According to RPBE, the (100) surface of CaPdAl (space group Pbcm) (slab: large) has an O adsorption energy (RPBE) of -1.48 eV.
At the RPBE level, a (0001)-oriented surface of Co5Pt6Si (space group P-3m1, #164) (slab: large) shows an O adsorption energy (RPBE) of 1.56 eV.